Simulation summary

DFT-r2SCAN gives KBaSnNbO₆ (F4̄3m, no. 216) (temperature: 300) a LTC in the direction of easiest heat flow at 300 K from the phonon Boltzmann equation at the r2SCAN level of 9.04 W/(m·K), a κL (avg., isotopically pure, 300 K, r2SCAN-BTE) of 9.15 W/(m·K), a proportion of heat-carrying phonon scattering due to four-phonon interactions in an r2SCAN BTE calculation at 300 K of 8.0 %, a Λ50 at 300 K (phonon BTE, r2SCAN) of 22.1 nm, a lattice thermal conductivity κa at 300 K from r2SCAN BTE calculations of 9.04 W/(m·K) and a b-axis lattice thermal conductivity at 300 K from the Boltzmann transport equation with r2SCAN of 9.04 W/(m·K). DFT-r2SCAN gives Y₃Rh₄As₄ (Immm, no. 71) a plasma frequency ωp of 2.51 eV, a root mean square (RMS) electron velocity on the Fermi surface of 3.35 ×10⁵ m/s, a bulk resistivity × electron mean free path of 28.3 ×10⁻¹⁶ Ω m², a smallest intraband plasma frequency of 1.87 eV, a maximum plasma frequency of 3.23 eV and a ρλ product along the best axis of 18.4 ×10⁻¹⁶ Ω m². r2SCAN+rVV10 gives Bi₂Po₂Te (Pnma, no. 62) (remark: without spin-orbit coupling) a theoretical electronic band gap of 0.07 eV. PET-MAD-S 1.6 (machine-learned potential) gives SrB2S4 (Cccm) (remark: without LO-TO splitting) a highest optical phonon frequency at Γ of 815 1/cm.